Calculated properties

According to PET-MAD-S 1.6 (machine-learned potential), ScTaC2 (No. 194) has a cell volume (8 atoms) of 94.01 Å³. At the LDA level, BaAgSF (No. 129) shows a cell volume of 156.2 Å³ and a number of formula units Z of 2. At the rev-vdW-DF2 level, Bi2TeBr (No. 166) shows a cell volume (hexagonal axes) of 847.4 Å³, a number of atoms in the cell of 24 and a volume per atom of 35.31 Å³. According to GAM, AgInSe2O8 (No. 12) has a cell volume (24 atoms) of 378.6 Å³ and a volume per atom of 15.77 Å³. At the r2SCAN+rVV10 level, SnHgSe2 (P63mc) shows a cell volume of 233.4 Å³ and a number of atoms in the cell of 8. At the r2SCAN level, Sc12Cu5Sn (Immm) shows a cell volume of 740.2 Å³ and a number of formula units Z of 2. According to PBEsol, La4N2S2Se (No. 12) has a cell volume (Z = 2) of 448.9 Å³. According to PBE, Lu2AlB6 (No. 51) has a cell volume (18 atoms) of 184.7 Å³. At the r2SCAN+rVV10 level, Co2(AsO4)F (No. 141) shows a cell volume of 386.6 Å³ and a number of atoms in the cell of 32. According to r2SCAN, HfZr2Co2Pd2As4 (No. 6) has a cell volume of 186.7 Å³ and a number of atoms in the cell of 11. At the PET-OMat-S (machine-learned potential) level, CaPt2BP (No. 107) shows a cell volume (10 atoms) of 150.7 Å³ and a volume per atom of 15.07 Å³. According to r2SCAN, MoWB (No. 63) has a cell volume of 146.5 Å³ and a number of atoms in the cell of 12. According to r2SCAN, Zn3CdAl2P2N8 (No. 1) has a cell volume of 172.9 Å³ and a number of atoms in the cell of 16. According to PBE, ZrMoNi11 (Imm2) has a cell volume of 311.5 Å³, a number of formula units Z of 2 and a volume per atom of 11.98 Å³. According to MACE-MPA-0 (machine-learned potential), Ti3MoCN (No. 44) has a cell volume of 155.2 Å³ and a number of formula units Z of 2. At the MACE-MPA-0 (machine-learned potential) level, NdNiAuSi3 (No. 187) shows a cell volume (6 atoms) of 102.6 Å³. According to r2SCAN, TiVGe2Si2 (C2) has a cell volume (Z = 2) of 170.0 Å³. At the r2SCAN level, Rb7Ba2Ni (No. 12) shows a cell volume of 3107 Å³, a number of atoms in the cell of 40 and a volume per atom of 77.68 Å³. According to r2SCAN+rVV10, Fr2AuCl5 (No. 107) has a cell volume (Z = 2) of 541.3 Å³. At the r2SCAN level, Dy3Ni6Al2 (No. 229) shows a cell volume of 692.6 Å³ and a number of formula units Z of 4. According to PET-MAD-S 1.6 (machine-learned potential), B2 MgAg (No. 221) has a cell volume (2 atoms) of 35.94 Å³. According to r2SCAN, CaMg2N2 (calcium magnesium nitride) (No. 164) has a cell volume (Z = 1) of 65.15 Å³. According to r2SCAN, Ag2PdO2 (No. 71) has a cell volume (10 atoms) of 136.4 Å³ and a volume per atom of 13.64 Å³. According to PBE, MgCr6Al2GaAs3 (No. 187) has a cell volume (Z = 1) of 183.8 Å³. At the MACE-MPA-0 (machine-learned potential) level, CuAu-ordered InGaSb2 (P-4m2) shows a cell volume of 131.4 Å³ and a number of atoms in the cell of 4. According to r2SCAN, Pd5AlP (P4/mmm) has a cell volume (7 atoms) of 102.6 Å³. According to PBEsol, CrW2CN2 (Imm2) (remark: not the ground state) has a cell volume (12 atoms) of 116.3 Å³ and a volume per atom of 9.688 Å³. According to r2SCAN, Sc6FeSn2 (No. 189) has a cell volume (Z = 1) of 202.7 Å³. According to r2SCAN+rVV10, Na2TaWO6 (No. 123) has a cell volume (Z = 1) of 119.0 Å³ and a volume per atom of 11.90 Å³. At the LDA+SOC level, CsVCl6 (No. 166) shows a cell volume (hexagonal axes, Z = 3) of 623.9 Å³ and a volume per atom of 26.00 Å³. At the r2SCAN level, Zr2Ge (P4/nmm) shows a cell volume (Z = 2) of 121.0 Å³ and a volume per atom of 20.16 Å³. According to r2SCAN+SOC, Mo3WTi2C6 (P-3m1) has a cell volume of 123.0 Å³ and a number of formula units Z of 1.